Calculated properties

r²SCAN+U gives Sr2LaCoO5 [P21/m] a cell volume V (Z = 8) of 1017 Å³.
DFT-PBEsol gives Sb$_4$Te$_3$ [R-3m] a cell volume V (hexagonal axes, Z = 3) of 650.6 Å³ and a volume per atom of 30.98 Å³.
DFT-PBEsol predicts that hexagonal La2O2S [P-3m1] has a cell volume V (Z = 1) of 95.97 Å³.
DFT-r2SCAN gives Mg$_2$Pd$_4$SnSi (magnesium palladium tin silicide) [P4/mmm] a cell volume V of 124.4 Å³ and a number of formula units Z of 1.
DFT-PBEsol gives VNbC$_2$ (vanadium niobium carbide) [R-3m] a cell volume V (hexagonal axes, Z = 6) of 240.2 Å³.
DFT-PBEsol predicts that HfTaGa intermetallic [P4/nmm] has a cell volume V (6 atoms) of 108.9 Å³ and a volume per atom of 18.16 Å³.
DFT-r2SCAN gives TaFe$_2$P$_2$ (tantalum iron phosphide) [P-3m1] a cell volume V (Z = 1) of 65.26 Å³ and a volume per atom of 13.05 Å³.
DFT-r2SCAN predicts that PrPt4B [P6/mmm] has a cell volume V of 199.0 Å³, a number of formula units Z of 2 and a volume per atom of 16.58 Å³.
DFT-r2SCAN gives Hf$_2$In$_2$N (hafnium indium nitride) [P-6m2] a cell volume V of 187.6 Å³ and a number of formula units Z of 2.
DFT-r2SCAN predicts that AgSbO$_3$ (silver antimonate) [Pn-3] has a cell volume V (60 atoms) of 834.0 Å³.
DFT-PBEsol gives Mg$_2$Si (magnesium silicide) [Fm-3m] a cell volume V (12 atoms) of 253.0 Å³.
r²SCAN+rVV10 predicts that CdZnSn2Sb4 [I-4] has a cell volume V of 523.2 Å³, a number of formula units Z of 2 and a volume per atom of 32.70 Å³.
PET-OMat-S (machine-learned potential) predicts that spinel nickel germanate has a cell volume V of 575.0 Å³, a number of atoms in the cell of 56 and a volume per atom of 10.27 Å³.
DFT-HSE06 predicts that La2RhAu [R3m] has a cell volume V (hexagonal axes, Z = 3) of 335.8 Å³ and a volume per atom of 27.98 Å³.
DFT-r2SCAN gives SrGeF$_6$ (strontium hexafluorogermanate) [R-3m] a cell volume V (hexagonal axes) of 297.8 Å³ and a number of atoms in the cell of 24.
vdW-DF-C09 predicts that stannite Cu2CdSiTe4 [I-42m] has a cell volume V (16 atoms) of 442.5 Å³.
DFT-PBEsol gives ordered CuTe$_{0.25}$Se$_{0.25}$S$_{0.5}$ [P1] a cell volume V of 296.3 Å³ and a number of atoms in the cell of 16.
DFT-PBEsol gives YAgOS [P3m1] a cell volume V of 87.21 Å³, a number of formula units Z of 1 and a volume per atom of 21.80 Å³.
DFT-r2SCAN gives Ti$_5$Pd intermetallic [P4/mmm] a cell volume V (6 atoms) of 100.2 Å³ and a volume per atom of 16.70 Å³.
AM05 gives MgRuRhSi [F-43m] a cell volume V (16 atoms) of 207.7 Å³.
DFT-r2SCAN predicts that MoCr$_4$ intermetallic [I4/m] has a cell volume V (10 atoms) of 122.7 Å³.
DFT-r2SCAN predicts that TiTaRe$_2$ intermetallic [Fm-3m] has a cell volume V (16 atoms) of 249.3 Å³.
mBEEF gives AcCuTeO$_6$ [P312] a cell volume V of 125.2 Å³ and a number of atoms in the cell of 9.
DFT-r2SCAN predicts that Na$_3$In$_3$IrO$_8$ (sodium indium iridium oxide) [R-3m] has a cell volume V (hexagonal axes) of 582.8 Å³, a number of atoms in the cell of 45 and a volume per atom of 12.95 Å³.
DFT-r2SCAN predicts that CsRbPb$_2$Cl$_3$IBr$_2$ [Pmm2] has a cell volume V of 405.4 Å³ and a number of formula units Z of 1.
DFT-r2SCAN gives Rb$_2$TlI$_3$ (rubidium thallium iodide) [Immm] a cell volume V of 579.2 Å³ and a number of formula units Z of 2.
DFT-r2SCAN gives BaAu$_2$SiS$_3$Se [P1] a cell volume V (8 atoms) of 204.2 Å³.
DFT-PBEsol gives A15 V3Sb [Pm-3n] a cell volume V (Z = 2) of 115.8 Å³.
DFT-r2SCAN predicts that ZrHg$_2$Sb (zirconium mercury antimonide) [I-4m2] has a cell volume V (Z = 2) of 179.5 Å³ and a volume per atom of 22.44 Å³.
PBE+D3(BJ) predicts that AgInI$_4$ (silver indium iodide) [P2/m] has a cell volume V of 208.0 Å³, a number of formula units Z of 1 and a volume per atom of 34.67 Å³.
DFT-r2SCAN predicts that HfNb$_3$N$_4$ (hafnium niobium nitride) [Pmm2] has a cell volume V of 86.83 Å³, a number of formula units Z of 1 and a volume per atom of 10.85 Å³.
r²SCAN+U gives CoF$_3$ (cobalt trifluoride) [P1] a cell volume V (24 atoms) of 352.8 Å³.